## La4SbTeS2 [Imma]
r2SCAN+rVV10 results
permittivity at 633 nm (ε1): 3.3
permittivity at 633 nm (ε2): 3.9

## ScHf2Ru3 [P-3m1]
DFT-r2SCAN results
permittivity at 633 nm (ε1): 3.2
permittivity at 633 nm (ε2): 21